Calculated properties

DFT-r2SCAN gives NTa3Zr3 [Fd-3m, No. 227] a partial DOS of Zr 4d states at EF per eV and Zr atom of 0.83, a partial DOS of Ta 5d states at EF per eV and Ta atom of 1.03 and a partial DOS of N 2p states at EF per eV and N atom of 0.095.
DFT-r2SCAN gives AuInPd14 [Amm2, No. 38] a partial DOS of Pd 4d states at EF per eV and Pd atom of 1.20, a partial DOS of Au 5d states at EF per eV and Au atom of 0.22, a partial DOS of In 5s states at EF per eV and In atom of 0.10 and a partial DOS of In 5p states at EF per eV and In atom of 0.18.
r2SCAN+rVV10 predicts that La8S3Se4Si [R-3m, No. 166] has a partial DOS of La 5d states at EF per eV and La atom of 0.68, a partial DOS of La 4f states at EF per eV and La atom of 0.15, a partial DOS of Si 3p states at EF per eV and Si atom of 0.14, a partial DOS of Se 4p states at EF per eV and Se atom of 0.070 and a partial DOS of S 3p states at EF per eV and S atom of 0.043.
r2SCAN+rVV10 predicts that PtSbS4 [C2/m] has a partial DOS of Pt 5d states at EF per eV and Pt atom of 0.41, a partial DOS of Sb 5s states at EF per eV and Sb atom of 0.69, a partial DOS of Sb 5p states at EF per eV and Sb atom of 0.059 and a partial DOS of S 3p states at EF per eV and S atom of 0.64.
DFT-r2SCAN gives BaPdInGe2 [I4mm] a partial DOS of Ba 5d states at EF per eV and Ba atom of 0.33, a partial DOS of Pd 4d states at EF per eV and Pd atom of 0.20, a partial DOS of In 5s states at EF per eV and In atom of 0.054, a partial DOS of In 5p states at EF per eV and In atom of 0.32, a partial DOS of Ge 4s states at EF per eV and Ge atom of 0.042 and a partial DOS of Ge 4p states at EF per eV and Ge atom of 0.31.
DFT-r2SCAN gives IrSr3Zn [Pmmn, No. 59] a partial DOS of Sr 4d states at EF per eV and Sr atom of 0.54, a partial DOS of Ir 5d states at EF per eV and Ir atom of 0.27 and a partial DOS of Zn 3d states at EF per eV and Zn atom of 0.006.
DFT-r2SCAN predicts that AgAsSe [P21, No. 4] has a partial DOS of Ag 4d states at EF per eV and Ag atom of 0.002, a partial DOS of As 4s states at EF per eV and As atom of 0.003, a partial DOS of As 4p states at EF per eV and As atom of 0.027 and a partial DOS of Se 4p states at EF per eV and Se atom of 0.014.
DFT-r2SCAN predicts that Al2FeHf6 [P-62m, No. 189] has a partial DOS of Hf 5d states at EF per eV and Hf atom of 0.94, a partial DOS of Fe 3d states at EF per eV and Fe atom of 0.67 and a partial DOS of Al 3p states at EF per eV and Al atom of 0.27.
DFT-r2SCAN predicts that MgMn6GaGe5 [Cm] has a partial DOS of Mn 3d states at EF per eV and Mn atom of 0.47, a partial DOS of Ga 4s states at EF per eV and Ga atom of 0.041, a partial DOS of Ga 4p states at EF per eV and Ga atom of 0.21, a partial DOS of Ge 4s states at EF per eV and Ge atom of 0.017 and a partial DOS of Ge 4p states at EF per eV and Ge atom of 0.18.
r2SCAN+rVV10 predicts that GeLa8P5 [I-4, No. 82] has a partial DOS of La 5d states at EF per eV and La atom of 1.31, a partial DOS of La 4f states at EF per eV and La atom of 0.14, a partial DOS of Ge 4s states at EF per eV and Ge atom of 0.012, a partial DOS of Ge 4p states at EF per eV and Ge atom of 0.26 and a partial DOS of P 3p states at EF per eV and P atom of 0.14.
DFT-r2SCAN gives CrCu2Ni9 [P4/mmm, No. 123] a partial DOS of Cr 3d states at EF per eV and Cr atom of 0.92, a partial DOS of Ni 3d states at EF per eV and Ni atom of 0.73 and a partial DOS of Cu 3d states at EF per eV and Cu atom of 0.18.
DFT-r2SCAN gives CuMoP2 [P63/mmc, No. 194] a partial DOS of Mo 4d states at EF per eV and Mo atom of 0.44, a partial DOS of Cu 3d states at EF per eV and Cu atom of 0.24 and a partial DOS of P 3p states at EF per eV and P atom of 0.22.
DFT-r2SCAN predicts that Cr3P [I-4] has a partial DOS of Cr 3d states at EF per eV and Cr atom of 0.27 and a partial DOS of P 3p states at EF per eV and P atom of 0.067.
DFT-r2SCAN gives Bi4Pd6Sr [P-6m2, No. 187] a partial DOS of Sr 4d states at EF per eV and Sr atom of 0.38, a partial DOS of Pd 4d states at EF per eV and Pd atom of 0.29, a partial DOS of Bi 6s states at EF per eV and Bi atom of 0.063 and a partial DOS of Bi 6p states at EF per eV and Bi atom of 0.50.
DFT-r2SCAN predicts that Ir2NiSc [P4/mmm, No. 123] has a partial DOS of Sc 3d states at EF per eV and Sc atom of 0.40, a partial DOS of Ni 3d states at EF per eV and Ni atom of 0.57 and a partial DOS of Ir 5d states at EF per eV and Ir atom of 0.75.
DFT-r2SCAN predicts that B4NbTi [P6/mmm, No. 191] has a partial DOS of Ti 3d states at EF per eV and Ti atom of 0.55, a partial DOS of Nb 4d states at EF per eV and Nb atom of 0.56 and a partial DOS of B 2p states at EF per eV and B atom of 0.066.
DFT-r2SCAN predicts that CaGa5La4 [P4/mmm, No. 123] has a partial DOS of Ca 3d states at EF per eV and Ca atom of 0.35, a partial DOS of La 5d states at EF per eV and La atom of 0.58, a partial DOS of La 4f states at EF per eV and La atom of 0.076, a partial DOS of Ga 4s states at EF per eV and Ga atom of 0.036 and a partial DOS of Ga 4p states at EF per eV and Ga atom of 0.34.
DFT-r2SCAN gives Pd2Ti3Zn2 [R-3m, No. 166] a partial DOS of Ti 3d states at EF per eV and Ti atom of 0.98, a partial DOS of Pd 4d states at EF per eV and Pd atom of 0.20 and a partial DOS of Zn 3d states at EF per eV and Zn atom of 0.010.
DFT-r2SCAN predicts that Sc6MnGa2 [P-62m] has a partial DOS of Sc 3d states at EF per eV and Sc atom of 0.69, a partial DOS of Mn 3d states at EF per eV and Mn atom of 0.59, a partial DOS of Ga 4s states at EF per eV and Ga atom of 0.013 and a partial DOS of Ga 4p states at EF per eV and Ga atom of 0.26.
DFT-r2SCAN gives Ag4CaGa2 [P42/mnm, No. 136] a partial DOS of Ca 3d states at EF per eV and Ca atom of 0.40, a partial DOS of Ag 4d states at EF per eV and Ag atom of 0.063, a partial DOS of Ga 4s states at EF per eV and Ga atom of 0.054 and a partial DOS of Ga 4p states at EF per eV and Ga atom of 0.68.
r2SCAN+U predicts that CaMnO6Sr2 [Pm, No. 6] has a partial DOS of Sr 4d states at EF per eV and Sr atom of 0.058, a partial DOS of Ca 3d states at EF per eV and Ca atom of 0.039, a partial DOS of Mn 3d states at EF per eV and Mn atom of 0.29 and a partial DOS of O 2p states at EF per eV and O atom of 0.63.
DFT-r2SCAN gives FeRhIrPt [Pmmm] a partial DOS of Fe 3d states at EF per eV and Fe atom of 0.48, a partial DOS of Rh 4d states at EF per eV and Rh atom of 0.68, a partial DOS of Ir 5d states at EF per eV and Ir atom of 0.73 and a partial DOS of Pt 5d states at EF per eV and Pt atom of 0.44.
DFT-r2SCAN predicts that Pt12Y3Zr [P4/mmm, No. 123] has a partial DOS of Y 4d states at EF per eV and Y atom of 0.21, a partial DOS of Zr 4d states at EF per eV and Zr atom of 0.25 and a partial DOS of Pt 5d states at EF per eV and Pt atom of 0.61.
DFT-r2SCAN predicts that HfTa5W6 [Immm] has a partial DOS of Hf 5d states at EF per eV and Hf atom of 0.75, a partial DOS of Ta 5d states at EF per eV and Ta atom of 0.52 and a partial DOS of W 5d states at EF per eV and W atom of 0.91.
DFT-r2SCAN gives AuCu3Zr4 [Pmm2, No. 25] a partial DOS of Zr 4d states at EF per eV and Zr atom of 1.36, a partial DOS of Cu 3d states at EF per eV and Cu atom of 0.17 and a partial DOS of Au 5d states at EF per eV and Au atom of 0.12.
DFT-r2SCAN predicts that Ca3Ge4Y3 [Amm2, No. 38] has a partial DOS of Ca 3d states at EF per eV and Ca atom of 0.31, a partial DOS of Y 4d states at EF per eV and Y atom of 0.63, a partial DOS of Ge 4s states at EF per eV and Ge atom of 0.003 and a partial DOS of Ge 4p states at EF per eV and Ge atom of 0.22.
DFT-r2SCAN predicts that AgPd9Pt2 [P4/mmm, No. 123] has a partial DOS of Pd 4d states at EF per eV and Pd atom of 1.34, a partial DOS of Pt 5d states at EF per eV and Pt atom of 1.59 and a partial DOS of Ag 4d states at EF per eV and Ag atom of 0.16.
DFT-r2SCAN gives BaCaPt2Ga4 [Amm2] a partial DOS of Ba 5d states at EF per eV and Ba atom of 0.44, a partial DOS of Ca 3d states at EF per eV and Ca atom of 0.31, a partial DOS of Pt 5d states at EF per eV and Pt atom of 0.21, a partial DOS of Ga 4s states at EF per eV and Ga atom of 0.055 and a partial DOS of Ga 4p states at EF per eV and Ga atom of 0.44.
DFT-r2SCAN predicts that As4SSc5 [Immm, No. 71] has a partial DOS of Sc 3d states at EF per eV and Sc atom of 0.33, a partial DOS of As 4s states at EF per eV and As atom of 0.001, a partial DOS of As 4p states at EF per eV and As atom of 0.058 and a partial DOS of S 3p states at EF per eV and S atom of 0.032.
DFT-r2SCAN predicts that AlAuCuZr [P-6m2, No. 187] has a partial DOS of Zr 4d states at EF per eV and Zr atom of 1.05, a partial DOS of Cu 3d states at EF per eV and Cu atom of 0.12, a partial DOS of Au 5d states at EF per eV and Au atom of 0.16 and a partial DOS of Al 3p states at EF per eV and Al atom of 0.50.
DFT-r2SCAN gives Co8GaSc3 [R3m, No. 160] a partial DOS of Sc 3d states at EF per eV and Sc atom of 0.44, a partial DOS of Co 3d states at EF per eV and Co atom of 1.14, a partial DOS of Ga 4s states at EF per eV and Ga atom of 0.029 and a partial DOS of Ga 4p states at EF per eV and Ga atom of 0.50.
DFT-r2SCAN predicts that Cu2Pd2Pt3 [C2/m, No. 12] has a partial DOS of Pd 4d states at EF per eV and Pd atom of 0.97, a partial DOS of Pt 5d states at EF per eV and Pt atom of 1.44 and a partial DOS of Cu 3d states at EF per eV and Cu atom of 0.37.